| Formula | Space group | Theory | Remark | Result |
|---|---|---|---|---|
| CoCuAl₃ | I4mm | DFT-PBEsol | - | unit cell volume (Z = 2) 129.2 Å³ |
| FePd₂PtNi₄ | Pmmm | DFT-PBEsol | doubtful: it relaxed to a cell whose proportions differ from the given one's by over 8% | unit-cell volume (8 atoms) 98.08 Å³ |
| C₁₀H₂₂Cl₂CuN₂ | C2 | r2SCAN+rVV10 | - | unit cell volume (Z = 2) 618.6 Å³; volume per atom 8.360 Å³ |
| Hf₂RuTiO₈ | Cmmm | DFT-HSE06 | - | volume of the conventional unit cell 274.2 Å³; number of formula units Z 2 |
| Co₃MnO₈ | P6₃mc | DFT-HSE06 | - | unit cell volume 226.8 Å³; number of formula units Z 2; volume per atom 9.450 Å³ |
| Au₂Cu | P3̄m1 | EAM (force field) | - | conventional cell volume (3 atoms) 44.58 Å³ |
| Li6ZnCl8 | Fm-3m | SevenNet-0 (machine-learned potential) | - | conventional cell volume (Z = 4) 1092 Å³; volume per atom 18.21 Å³ |
| FePt₃ | P4/mmm | AM05 | - | unit-cell volume (4 atoms) 56.80 Å³; volume per atom 14.20 Å³ |
| Ba₂SnRuO₆ | Fm3̄m | RPBE | - | cell volume V 588.6 Å³; number of atoms in the cell 40; volume per atom 14.72 Å³ |
| V₂WHf₂C₅ | R3̄m | rev-vdW-DF2 | - | volume of the conventional unit cell (hexagonal axes) 316.0 Å³; number of formula units Z 3 |
| BaLa₂ZnSe₅ | I4/mcm | SG4 | - | conventional cell volume (36 atoms) 939.4 Å³; volume per atom 26.10 Å³ |
| Th₃TlC | Pm3̄m | DFT-r2SCAN | - | volume of the unit cell 132.2 Å³; number of atoms in the cell 5; volume per atom 26.45 Å³ |
| Mn₂Ir₃Al₃ | P4/mmm | DFT-r2SCAN | - | cell volume 220.3 Å³; number of atoms in the cell 16; volume per atom 13.77 Å³ |
| MgZn₂S₃ | Imm2 | DFT-PBEsol | - | volume of the conventional unit cell 243.5 Å³; number of atoms in the cell 12; volume per atom 20.29 Å³ |
| IrCu | P6̄m2 | DFT-r2SCAN | - | conventional cell volume (Z = 1) 26.49 Å³ |
| ZrPdCuSn | F4̄3m | PET-MAD-S 1.6 (machine-learned potential) | - | cell volume V (Z = 4) 274.6 Å³; volume per atom 17.16 Å³ |
| MgHgS2 | P-4m2 | MACE-MPA-0 (machine-learned potential) | - | unit-cell volume (4 atoms) 100.4 Å³; volume per atom 25.09 Å³ |
| LiSbO₃ | R3̄ | DFT-r2SCAN | - | cell volume V (hexagonal axes, 30 atoms) 340.5 Å³ |
| Li₇Sr₂CuN₄ | Imm2 | DFT-r2SCAN | - | unit-cell volume (Z = 2) 383.0 Å³; volume per atom 13.68 Å³ |
| Cd₃HgSSe₃ | Amm2 | DFT-PBEsol | - | volume of the conventional unit cell 438.0 Å³; number of formula units Z 2; volume per atom 27.38 Å³ |
| Mo2Co5Pt | Amm2 | SevenNet-0 (machine-learned potential) | - | unit cell volume (16 atoms) 197.4 Å³ |
| WCr₂RuRh₆ | Amm2 | DFT-r2SCAN | - | unit cell volume 274.8 Å³; number of atoms in the cell 20; volume per atom 13.74 Å³ |
| Sr₂AgAuBi₂ | P4̄m2 | TM | - | unit cell volume (Z = 1) 177.9 Å³; volume per atom 29.65 Å³ |
| Ca₃AsN | Pnma | DFT-r2SCAN | - | conventional cell volume 426.6 Å³; number of formula units Z 4 |